Computed values

## Li$_2$B$_4$O$_7$ [I4$_1$cd, #110]
DFT (r2SCAN) results
electron polaron coupling constant α: 2.58
stabilisation energy of the electron polaron: 235 meV
effective mass of the electron polaron: 1.1 mₑ
hole Fröhlich parameter α$_h$: 8.47
mean LO phonon frequency ω$_{LO}$: 88 meV

## NASICON-type NaHf$_2$As$_3$O$_{12}$
DFT (r2SCAN) results
electron polaron coupling constant α: 2.61
stabilisation energy of the electron polaron: 174 meV
effective mass of the electron polaron: 0.94 mₑ
hole Fröhlich parameter α$_h$: 5.56
mean LO phonon frequency ω$_{LO}$: 64 meV

## Sn$_2$ZnF$_6$ [P2$_1$/c, #14]
DFT (r2SCAN) results
electron polaron coupling constant α: 6.50
hole Fröhlich parameter α$_h$: 8.61
mean LO phonon frequency ω$_{LO}$: 33 meV

## luzonite-type In$_{0.25}$Ga$_{0.75}$P
DFT (r2SCAN) results
electron polaron coupling constant α: 0.143
stabilisation energy of the electron polaron: 6.6 meV
effective mass of the electron polaron: 0.17 mₑ
hole Fröhlich parameter α$_h$: 0.251
E$_{bind}$ of the hole polaron: 12 meV
hole effective mass including the polaron correction: 0.52 mₑ

## LaGeSbO$_6$ [P312, #149]
DFT (r2SCAN) results
electron polaron coupling constant α: 2.24
stabilisation energy of the electron polaron: 139 meV
effective mass of the electron polaron: 0.77 mₑ
mean LO phonon frequency ω$_{LO}$: 60 meV

## HgMg$_2$S$_3$ [Fdd2, #43]
DFT (r2SCAN) results
electron polaron coupling constant α: 1.12
stabilisation energy of the electron polaron: 36 meV
effective mass of the electron polaron: 0.32 mₑ
hole Fröhlich parameter α$_h$: 2.52
E$_{bind}$ of the hole polaron: 83 meV

## byströmite (MgSb$_2$O$_6$)
DFT (r2SCAN) results
electron polaron coupling constant α: 1.20
stabilisation energy of the electron polaron: 95 meV
effective mass of the electron polaron: 0.38 mₑ
hole Fröhlich parameter α$_h$: 2.70
E$_{bind}$ of the hole polaron: 220 meV
hole effective mass including the polaron correction: 2.7 mₑ

## Sr$_3$GeO$_5$ [P$\bar{4}$3m, #215]
DFT (r2SCAN) results
electron polaron coupling constant α: 2.29
stabilisation energy of the electron polaron: 122 meV
effective mass of the electron polaron: 0.63 mₑ
hole Fröhlich parameter α$_h$: 7.29
mean LO phonon frequency ω$_{LO}$: 52 meV

## BaAsSe2 [C2]
r²SCAN+rVV10 and r²SCAN results
electron polaron coupling constant α: 1.51
stabilisation energy of the electron polaron: 22 meV
effective mass of the electron polaron: 0.51 mₑ
hole Fröhlich parameter α$_h$: 2.12
E$_{bind}$ of the hole polaron: 32 meV
hole effective mass including the polaron correction: 1.1 mₑ

## scheelite-type WBaO$_4$ [I4$_1$/a, #88]
DFT (r2SCAN) results
electron polaron coupling constant α: 5.31
stabilisation energy of the electron polaron: 224 meV
hole Fröhlich parameter α$_h$: 7.83
mean LO phonon frequency ω$_{LO}$: 39 meV

## Tl$_3$SbS$_4$ [P$\bar{1}$, #2]
r²SCAN+rVV10 and r²SCAN results
electron polaron coupling constant α: 1.53
stabilisation energy of the electron polaron: 28 meV
effective mass of the electron polaron: 0.47 mₑ
mean LO phonon frequency ω$_{LO}$: 18 meV

## YKHP$_3$O$_{10}$ [P$\bar{1}$, #2]
DFT (r2SCAN) results
electron polaron coupling constant α: 3.11
stabilisation energy of the electron polaron: 184 meV
effective mass of the electron polaron: 1.0 mₑ
hole Fröhlich parameter α$_h$: 9.79
mean LO phonon frequency ω$_{LO}$: 57 meV

## Cu3NbTe3S [R3m]
r²SCAN+rVV10 and r²SCAN results
electron polaron coupling constant α: 0.102
stabilisation energy of the electron polaron: 2.6 meV
effective mass of the electron polaron: 1.0 mₑ
hole Fröhlich parameter α$_h$: 0.063
E$_{bind}$ of the hole polaron: 1.6 meV
hole effective mass including the polaron correction: 0.39 mₑ

## LaBaON [Pca2$_1$, #29]
DFT (r2SCAN) results
electron polaron coupling constant α: 1.48
stabilisation energy of the electron polaron: 83 meV
effective mass of the electron polaron: 0.60 mₑ
hole Fröhlich parameter α$_h$: 2.99
E$_{bind}$ of the hole polaron: 171 meV
hole effective mass including the polaron correction: 3.5 mₑ

## Rh$_2$ZnSe$_4$ [Fd$\bar{3}$m, #227]
DFT (r2SCAN) results
electron polaron coupling constant α: 0.069
stabilisation energy of the electron polaron: 1.3 meV
effective mass of the electron polaron: 0.30 mₑ
hole Fröhlich parameter α$_h$: 0.157
E$_{bind}$ of the hole polaron: 3.1 meV
hole effective mass including the polaron correction: 1.3 mₑ

## RbCdN$_3$O$_6$ [R3, #146]
DFT (r2SCAN) results
electron polaron coupling constant α: 15.9
hole Fröhlich parameter α$_h$: 7.31
mean LO phonon frequency ω$_{LO}$: 28 meV